Computed values

compound  space group  method  result
Ca4SnAs  P4/mmm  LDA  unit cell volume (6 atoms) 175.2 Å³
rhombohedral bismuth telluride Bi₂Te₃  #166  PBEsol  volume of the conventional unit cell (hexagonal axes, Z = 3) 484.1 Å³